Computed values

Crystal	Space group	Case	Theory	Result
delafossite CuCoO2	-	-	HSE	modulus of elasticity (HSE06) 210 GPa; modulus of rigidity from HSE06 79 GPa; B0 203 GPa
Ba2AuGa7	P-4m2	-	r²SCAN	orbital-resolved DOS at EF for Ba 5d (eV⁻¹ per Ba atom) 0.38; orbital-resolved DOS at EF for Au 5d (eV⁻¹ per Au atom) 0.12; orbital-resolved DOS at EF for Ga 4s (eV⁻¹ per Ga atom) 0.047; orbital-resolved DOS at EF for Ga 4p (eV⁻¹ per Ga atom) 0.30
TaW4Mo4	I4/mmm	-	r2SCAN+rVV10	N(E) within ~0.2 eV of EF 0.442 states/eV per atom
Re2OsC	P-6m2	(10-11) surface	r²SCAN	surface formation energy 3.78 J m⁻²